Simulation summary

Crystal  Symmetry  Functional  Remark  Highest zone-center phonon [cm-1]
Nd2O2S  P-3m1  DFT (r2SCAN)  without LO-TO splitting  429